Calculations on tetragonal TiMnCo6 (space group P4/mmm, No. 123) with MACE-MPA-0 (machine-learned potential) yield a unit cell volume (8 atoms) of 92.08 Å³ and a volume per atom of 11.51 Å³.
Calculations on CsCl-type HfRu with PBEsol+SOC yield a unit cell volume of 32.83 Å³, a number of atoms in the cell of 2 and a volume per atom of 16.42 Å³.
With r²SCAN+rVV10, we obtain for PuO2(OH)2 (space group Pc) a unit cell volume of 167.6 Å³ and a number of atoms in the cell of 14.
With SCAN, we obtain for tetragonal RhPt2Al3 (space group P4/mmm, No. 123) a unit cell volume (6 atoms) of 81.70 Å³.
With DFT (PBEsol), we obtain for orthorhombic Ag2GeTe3 (space group Cmc2_1, No. 36) a unit cell volume of 727.0 Å³ and a number of atoms in the cell of 24.
Calculations on Rb2Pt4SeS5 (space group Cm) with hybrid DFT (HSE06) yield a unit cell volume of 601.8 Å³ and a number of atoms in the cell of 24.
Calculations on monoclinic C10H8Br2CdCl2N2 (space group P2_1/c, No. 14) with r²SCAN+rVV10 yield a unit cell volume (50 atoms) of 661.5 Å³.
Calculations on tetragonal AgIn2AsSe2 (space group I-4m2, No. 119) with MS0 yield a unit cell volume of 339.7 Å³ and a number of formula units Z of 2.
With DFT-LDA, we obtain for rhombohedral Li4CdN2 (space group R-3m, No. 166) a unit cell volume (hexagonal axes, Z = 3) of 219.7 Å³.
With SevenNet-0 (machine-learned potential), we obtain for ScNbO4 (space group P-4m2) a unit cell volume (6 atoms) of 64.43 Å³.
Calculations on orthorhombic WGe2 (space group Pnma, No. 62) with DFT (PBEsol) yield a unit cell volume of 186.9 Å³, a number of formula units Z of 4 and a volume per atom of 15.58 Å³.
With DFT (r2SCAN), we obtain for hexagonal HfTiN2 (space group P-6m2, No. 187) a unit cell volume (4 atoms) of 42.36 Å³ and a volume per atom of 10.59 Å³.